Computed values

| Formula | Symmetry | Functional | Result |
|---|---|---|---|
| trigonal Ti2C | R-3m | DFT-PBE | cell volume (hexagonal axes) 119.1 Å³; number of formula units Z 3; volume per atom 13.23 Å³ |
| C4O6 | P21/c | rVV10 | unit-cell volume 222.7 Å³; number of formula units Z 2 |
| TlPb2AlF8 | P-1 | DFT (r2SCAN) | unit cell volume (Z = 1) 189.2 Å³; volume per atom 15.77 Å³ |
| TaMoSe4 | Cm | PBE+D3(BJ) | unit-cell volume 242.4 Å³; number of formula units Z 2 |
| Zr3NiO | Cmcm | HISS | unit cell volume (20 atoms) 317.8 Å³; volume per atom 15.89 Å³ |
| Hf4Pt4TlInSb2 | I-4 | DFT (r2SCAN) | volume of the unit cell (Z = 2) 512.4 Å³ |
| zincblende InP | - | Vashishta (force field) | volume of the conventional unit cell 202.1 Å³; number of formula units Z 4 |
| MgCu2ZrTe4 | I-42m | DFT (r2SCAN) | cell volume (16 atoms) 481.3 Å³ |
| TlF | Pbcm | r2SCAN+rVV10 | unit-cell volume (Z = 4) 163.6 Å³ |
| Cu16In8Al7SbS32 | P-4 | r2SCANh | cell volume V 1284 Å³; number of atoms in the cell 64 |
| Pd3Zn | P-6m2 | hybrid DFT (HSE06) | volume of the conventional unit cell (Z = 1) 59.00 Å³ |
| NiCu3Al3 | Cm | PET-OMat-S (machine-learned potential) | unit cell volume (Z = 2) 178.0 Å³ |
| Hg2Ge2P3As | C2 | DFT (LDA) | volume of the conventional unit cell 364.0 Å³; number of formula units Z 2; volume per atom 22.75 Å³ |
| CsRbKSb | F-43m | PET-OMat-S+D3(BJ) (machine-learned potential) | volume of the unit cell (16 atoms) 660.9 Å³ |
| C1b MnAuSb | - | DFT (r2SCAN) | unit cell volume (12 atoms) 264.0 Å³; volume per atom 22.00 Å³ |
| Au2O3I | R-3m | DFT-PBEsol | cell volume V (hexagonal axes) 610.0 Å³; number of formula units Z 6 |
| MgV2O6 | C2/m | PET-OMat-S (machine-learned potential) | cell volume (Z = 2) 250.0 Å³; volume per atom 13.89 Å³ |
| Ru6GeSi | R-3m | DFT-PBEsol | unit cell volume (hexagonal axes) 324.0 Å³; number of formula units Z 3 |
| Sc3In2YN6 | P-3m1 | PET-OMAD-S (machine-learned potential) | unit-cell volume (Z = 1) 145.4 Å³ |
| ZrTiGe | I4/mmm | HISS | conventional cell volume 214.3 Å³; number of formula units Z 4; volume per atom 17.86 Å³ |
| S2I2O11 | P21/c | r2SCAN+rVV10 | volume of the unit cell 815.4 Å³; number of atoms in the cell 60 |
| Cd3Mg3SSe5 | P3m1 | SevenNet-l3i5+D3(BJ) (machine-learned potential) | volume of the unit cell (12 atoms) 321.4 Å³ |
| Lu3S4 | Cmmm | DFT (r2SCAN) | cell volume V 309.3 Å³; number of atoms in the cell 14; volume per atom 22.09 Å³ |
| BeAl2C2 | P-3m1 | DFT (r2SCAN) | unit cell volume (5 atoms) 49.35 Å³ |